We ran GGA-PBEsol on LaP2Rh2 in P4/nmm, No. 129 and found that its coherence length without defects is 95 nm, its product of λ and the phonons' mean square energy is 345 meV², its spread of the superconducting gap over the Fermi surface is 30 %, its London penetration depth without defects is 79 nm and its logarithmic mean energy of the phonons that couple is 19.3 meV.